Calculated properties

InGaS2 [P-3m1] by PET-OMAD-S+D3(BJ) (machine-learned potential) -> cell volume V 179.3 Å³, number of formula units Z 2, volume per atom 22.42 Å³
cubic CSe [P2$_{1}$3] by rev-vdW-DF2 -> conventional cell volume 185.8 Å³, number of formula units Z 4
monoclinic Zr$_{5}$PbSe$_{8}$ [C2/m] by rVV10 -> unit cell volume (Z = 2) 683.9 Å³, volume per atom 24.42 Å³
cubic La$_{4}$Po$_{3}$Te [Pm$\bar{3}$m] by rev-vdW-DF2 -> volume of the conventional unit cell 288.1 Å³, number of atoms in the cell 8, volume per atom 36.01 Å³